{"formula": "AcK₂CsI₆", "sg": "R3, No. 146", "xc": "r2SCAN+rVV10", "mean Bader effective charge QB of Cs [e]": 0.84, "mean Bader effective charge QB of K [e]": 0.83, "mean Bader effective charge QB of Ac [e]": 2.07, "mean Bader effective charge QB of I [e]": -0.76}
{"formula": "RhHfAs", "sg": "Pnma, No. 62", "xc": "r2SCAN", "mean Bader effective charge QB of Hf [e]": 1.69, "mean Bader effective charge QB of Rh [e]": -0.73, "mean Bader effective charge QB of As [e]": -0.96}
{"formula": "AlNiMg₃₀O₃₂", "sg": "P4/mmm, No. 123", "xc": "r2SCAN+U", "mean Bader effective charge QB of Mg [e]": 1.74, "mean Bader effective charge QB of Ni [e]": 0.65, "mean Bader effective charge QB of Al [e]": 2.58, "mean Bader effective charge QB of O [e]": -1.74}
{"formula": "Cr₂SbS₂", "sg": "P2₁/m, No. 11", "xc": "r2SCAN", "mean Bader effective charge QB of Cr [e]": 1.15, "mean Bader effective charge QB of Sb [e]": -0.44, "mean Bader effective charge QB of S [e]": -0.93}
{"formula": "Nb4Ru7Ge6", "sg": "Im-3m", "xc": "r2SCAN", "mean Bader effective charge QB of Nb [e]": 1.38, "mean Bader effective charge QB of Ru [e]": -0.59, "mean Bader effective charge QB of Ge [e]": -0.23}
{"formula": "Co3PdSe8", "sg": "C2/m", "xc": "r2SCAN+rVV10", "mean Bader effective charge QB of Co [e]": 0.54, "mean Bader effective charge QB of Pd [e]": 0.25, "mean Bader effective charge QB of Se [e]": -0.23}
{"formula": "InNi₂Y₄Ge₄", "sg": "C2/m, No. 12", "xc": "r2SCAN", "mean Bader effective charge QB of Y [e]": 1.61, "mean Bader effective charge QB of Ni [e]": -0.61, "mean Bader effective charge QB of In [e]": -0.60, "mean Bader effective charge QB of Ge [e]": -1.15}
{"formula": "In₈Pd₃Sr₃", "sg": "C2/m, No. 12", "xc": "r2SCAN", "mean Bader effective charge QB of Sr [e]": 1.33, "mean Bader effective charge QB of Pd [e]": -0.97, "mean Bader effective charge QB of In [e]": -0.13}
{"formula": "C24H26N2O2Si2", "sg": "P-1", "xc": "r2SCAN+rVV10", "mean Bader effective charge QB of N [e]": -1.21, "mean Bader effective charge QB of Si [e]": 2.96, "mean Bader effective charge QB of C [e]": -0.10, "mean Bader effective charge QB of O [e]": -1.12}
{"formula": "VBO₄", "sg": "I-4, No. 82", "xc": "r2SCAN", "mean Bader effective charge QB of V [e]": 2.35, "mean Bader effective charge QB of B [e]": 2.46, "mean Bader effective charge QB of O [e]": -1.20}
{"formula": "AgRb₂F₆", "sg": "I4/mmm, No. 139", "xc": "r2SCAN", "mean Bader effective charge QB of Rb [e]": 0.92, "mean Bader effective charge QB of Ag [e]": 1.74, "mean Bader effective charge QB of F [e]": -0.60}
{"formula": "Ga₄MgSr₅", "sg": "P4/mmm, No. 123", "xc": "r2SCAN", "mean Bader effective charge QB of Sr [e]": 1.24, "mean Bader effective charge QB of Mg [e]": -0.82, "mean Bader effective charge QB of Ga [e]": -1.35}
{"formula": "Ga₄PdCa", "sg": "Pmma, No. 51", "xc": "r2SCAN", "mean Bader effective charge QB of Ca [e]": 1.36, "mean Bader effective charge QB of Pd [e]": -1.02, "mean Bader effective charge QB of Ga [e]": -0.08}
{"formula": "Ga₃Pd₄ScCa₂", "sg": "P-4m2, No. 115", "xc": "r2SCAN", "mean Bader effective charge QB of Ca [e]": 1.42, "mean Bader effective charge QB of Sc [e]": 1.52, "mean Bader effective charge QB of Pd [e]": -1.08, "mean Bader effective charge QB of Ga [e]": -0.02}
{"formula": "AgZnPO4", "sg": "P21/c", "xc": "r2SCAN", "mean Bader effective charge QB of Ag [e]": 0.71, "mean Bader effective charge QB of Zn [e]": 1.41, "mean Bader effective charge QB of P [e]": 3.87, "mean Bader effective charge QB of O [e]": -1.50}
{"formula": "Ir₅RhMg₂B₂", "sg": "P4/mbm, No. 127", "xc": "r2SCAN", "mean Bader effective charge QB of Mg [e]": 1.66, "mean Bader effective charge QB of Rh [e]": -0.05, "mean Bader effective charge QB of Ir [e]": -0.72, "mean Bader effective charge QB of B [e]": 0.17}
{"formula": "AuCuSi₂", "sg": "P2/m, No. 10", "xc": "r2SCAN", "mean Bader effective charge QB of Cu [e]": 0.10, "mean Bader effective charge QB of Au [e]": -0.80, "mean Bader effective charge QB of Si [e]": 0.35}
{"formula": "PtPdLa₂O₆", "sg": "C2/m, No. 12", "xc": "r2SCAN", "mean Bader effective charge QB of La [e]": 2.14, "mean Bader effective charge QB of Pd [e]": 0.85, "mean Bader effective charge QB of Pt [e]": 1.56, "mean Bader effective charge QB of O [e]": -1.12}
{"formula": "Y₆GeSe₅", "sg": "C2/m, No. 12", "xc": "r2SCAN", "mean Bader effective charge QB of Y [e]": 1.71, "mean Bader effective charge QB of Ge [e]": -2.28, "mean Bader effective charge QB of Se [e]": -1.60}
{"formula": "YbCa₂Sb₂", "sg": "P-3m1, No. 164", "xc": "r2SCAN+rVV10", "mean Bader effective charge QB of Ca [e]": 1.37, "mean Bader effective charge QB of Yb [e]": 1.36, "mean Bader effective charge QB of Sb [e]": -2.05}
{"formula": "Ir₂TiCa", "sg": "P4/mmm, No. 123", "xc": "r2SCAN", "mean Bader effective charge QB of Ca [e]": 1.28, "mean Bader effective charge QB of Ti [e]": 1.61, "mean Bader effective charge QB of Ir [e]": -1.45}
{"formula": "Tl₂MgSe₂O₆", "sg": "R-3m, No. 166", "xc": "r2SCAN", "mean Bader effective charge QB of Tl [e]": 0.79, "mean Bader effective charge QB of Mg [e]": 1.77, "mean Bader effective charge QB of Se [e]": 1.99, "mean Bader effective charge QB of O [e]": -1.22}
{"formula": "RuZnSr₂O₆", "sg": "P2₁/c, No. 14", "xc": "r2SCAN", "mean Bader effective charge QB of Sr [e]": 1.64, "mean Bader effective charge QB of Zn [e]": 1.42, "mean Bader effective charge QB of Ru [e]": 2.22, "mean Bader effective charge QB of O [e]": -1.15}
{"formula": "Pt₄Fe", "sg": "I4/m, No. 87", "xc": "r2SCAN", "mean Bader effective charge QB of Fe [e]": 0.99, "mean Bader effective charge QB of Pt [e]": -0.25}